Computed values

MgCd3Hg2S6 (space group P3m1) by GGA-PBEsol → bulk elastic modulus 60 GPa
Ba2GaGeN (space group P2_1/m) by r²SCAN+rVV10 → bulk elastic modulus 46 GPa